DFT results

Ta₂Sc₄C₅ [C2/m, no. 12] by DFT-r2SCAN -> theoretical density 6.85 g/cm3, energy relative to competing phases -25 meV atom⁻¹, atomization energy per atom 7.16 eV per atom, N(EF) 0.30 per eV per atom
alpha-RbN₃ by DFT-r2SCAN -> energy above the hull (EAH) 0.0 meV atom⁻¹, atomization energy per atom 3.96 eV per atom, theoretical density 2.84 g/cm3 [experiment: density = 2.79 g/cm³]
2H-SnS2 [P-3m1] by DFT-HSE06 -> calculated energy gap 2.1 eV [experiment: band gap = 2.2 eV (n-type)]
Ba3NbAs3O [Pnma] by r²SCAN+rVV10 -> average on-site harmonic force constant for barium 71 N/m, average on-site harmonic force constant for niobium 381 N/m, average on-site harmonic force constant for arsenic 106 N/m, average on-site harmonic force constant for oxygen 176 N/m
Al₄CuIr [R3̄m, no. 166] by DFT-r2SCAN -> ΔEf -0.5 eV per atom
CeAsO₄Br [C2/m, no. 12] by DFT-r2SCAN -> Vzz at the As nucleus 5.11 ×10²¹ V/m², EFG asymmetry parameter η at the As site 0.39, As NQCC (absolute value) 38.4 MHz, highest ν_NQR(As) 19.7 MHz, Vzz at the Br nucleus -14.1 ×10²¹ V/m², EFG asymmetry parameter η at the Br site 0.24
ReBaO₄F [C2/m, no. 12] by r²SCAN shifted to the HSE06 gap -> static refractive index n(0) 1.73, electronic dielectric constant 2.98, RI at 589 nm 1.76, double refraction at long wavelengths 0.028, birefringence (λ = 589 nm) 0.029, νd 32
CoRu₃WSi₅ [P4mm, no. 99], +2.4% (001) biaxial strain by mBEEF -> calculated energy gap 0.0 eV
Sr₂Sb₂O₇ [Imma, no. 74], 300 K by DFT-r2SCAN -> a-axis lattice thermal conductivity of a single 100 nm grain 2.9 W/mK, lattice thermal conductivity along the b axis within a single 100 nm grain 3.2 W/mK, lattice thermal conductivity κL of an individual 100 nm crystallite along the c axis 2.5 W/mK
SnAgPdHf [F4̄3m, no. 216], at the lattice parameters of HfPdAgAl by PET-OMat-S (machine-learned potential) -> lowest optical-branch frequency at the BZ center (negative for an imaginary mode) 122.2 cm^-1
Pd₂LaBaSb₂ [P3̄m1, no. 164], Pb_Sb, substitution level 1/8 by r²SCAN+SOC -> N(E) within ~0.4 eV of EF 0.412 states/eV per atom
CsC2N3 [Pbcm], (012) surface by DFT-r2SCAN -> surface energy γ 0.1 J/m^2